{"compound": "Sc3Se2S", "space_group": "Immm, No. 71", "method": "r²SCAN+SOC", "cell volume V (12 atoms) [Å³]": 234.1, "volume per atom [Å³]": 19.51}
{"compound": "H4ScNF4", "space_group": "I4/mcm, No. 140", "method": "PBE+D3(BJ)", "unit cell volume (Z = 4) [Å³]": 409.3}